Computed values

Calculations on YSc4N5 (space group Immm) with GGA-PBE yield a volume of the conventional unit cell of 243.2 Å³ and a number of atoms in the cell of 20.
With r²SCAN, we obtain for Ni2NbPO7 (space group Cm) (remark: not the ground state) a cell volume V of 259.0 Å³ and a number of atoms in the cell of 22.
Calculations on RuNi3Si4 (space group Pm) with MACE-MPA-0 (machine-learned potential) yield a volume of the conventional unit cell (8 atoms) of 101.0 Å³.
Calculations on YPb3 (space group Pm-3m) with WC yield a unit cell volume of 111.1 Å³ and a number of atoms in the cell of 4.
Calculations on ZrCuP (space group P-62m) with SevenNet-l3i5 (machine-learned potential) yield a cell volume V of 136.5 Å³, a number of formula units Z of 3 and a volume per atom of 15.16 Å³.
With r²SCAN, we obtain for Ga2NP (space group Cm) a unit cell volume of 247.3 Å³, a number of atoms in the cell of 16 and a volume per atom of 15.46 Å³.
With SevenNet-l3i5 (machine-learned potential), we obtain for RuIr (space group P3m1) a conventional cell volume of 85.34 Å³ and a number of atoms in the cell of 6.
With GGA-PBE, we obtain for Ti2NbMoC4 (space group R3m) a unit-cell volume (hexagonal axes) of 252.1 Å³, a number of atoms in the cell of 24 and a volume per atom of 10.50 Å³.
With optB86b-vdW, we obtain for Pd2Te3 (space group R-3m) a unit cell volume (hexagonal axes, Z = 6) of 713.4 Å³.
Calculations on Sc2InS (space group R3m) with GGA-PBEsol yield a unit cell volume (hexagonal axes) of 243.7 Å³ and a number of atoms in the cell of 12.
Calculations on IrSi3 (space group P63mc) with vdW-DF-cx yield a volume of the unit cell (Z = 2) of 123.7 Å³.
With r2SCAN+U, we obtain for NiU2O6 (space group P321) a unit cell volume of 357.2 Å³ and a number of formula units Z of 3.
Calculations on SrAu2Cd (space group R-3m) with HSE yield a cell volume (hexagonal axes) of 305.4 Å³ and a number of formula units Z of 3.
With MACE-MPA-0 (machine-learned potential), we obtain for YGa3N4 (space group Cmmm) a conventional cell volume of 177.5 Å³ and a number of atoms in the cell of 16.
Calculations on CuZr2Te4 (space group Fd-3m) with r²SCAN yield a unit cell volume of 1606 Å³ and a number of formula units Z of 8.
Calculations on SrRuTeO6 (space group P312) with N12 yield a unit-cell volume (Z = 1) of 126.1 Å³ and a volume per atom of 14.02 Å³.